Calculated properties

orthorhombic Ta3AlC (space group Cmcm), interstitial sulfur / DFT (r2SCAN) / binding energy for single-S insertion -2.75 eV / effective volume of one added sulfur atom 18.8 Å^3 / total magnetic moment of the cell with one extra S atom relative to the pristine cell 0.00 μB